| Formula | Space group | System | observed | Method | Result |
|---|---|---|---|---|---|
| sodium persulfate (Na2S2O8) | No. 2 | 300 K | - | r²SCAN | heat-carrier mean free path (median) 4.9 nm; median vg of heat-carrying phonons 2.6 km/s |
| silicon carbide (SiC) | No. 173 | - | SiC (α, P63mc): electron mass 0.6 m_e (averaged effective mass) | r²SCAN | conduction-band density of states effective mass 0.66 m_e; valence-band DOS effective mass 0.84 m_e; minimum CB to CB+1 separation ΔE_min around the CBM 0.72 eV; effective electron mass mn* in the direction of lowest mass 0.32 m_e; electron effective mass in the heaviest direction 0.48 m_e; magnitude of the exchange splitting of the conduction band edge 0.00 eV |